Simulation summary

r2SCAN meta-GGA predicts that Zn$_4$Ge$_4$Te$_3$Se (P3m1) has a unit-cell volume of 261.7 Å³ and a number of formula units Z of 1.
r2SCAN meta-GGA predicts that Mg$_3$HgS$_2$Se$_2$ (Pmm2) has a unit-cell volume of 201.2 Å³ and a number of formula units Z of 1.
r²SCAN+SOC gives CaLaAuZn (F-43m) a unit-cell volume (Z = 4) of 401.8 Å³.
HISS+SOC gives AgBa$_2$ (P$\bar{3}$m1) a unit-cell volume (3 atoms) of 163.9 Å³.
r2SCAN meta-GGA predicts that Ni$_3$Mo (Pmmn) has a unit-cell volume (Z = 2) of 92.32 Å³ and a volume per atom of 11.54 Å³.
r2SCAN meta-GGA gives BiBa$_2$Rb$_3$I$_4$ (R$\bar{3}$m) a unit-cell volume (hexagonal axes, 30 atoms) of 1477 Å³ and a volume per atom of 49.22 Å³.
r2SCAN meta-GGA gives ZrCuKSeS$_2$ (Cmcm) a unit-cell volume of 551.8 Å³ and a number of atoms in the cell of 24.
r2SCAN meta-GGA gives ZnGa (P4/mmm) a unit-cell volume (2 atoms) of 33.04 Å³ and a volume per atom of 16.52 Å³.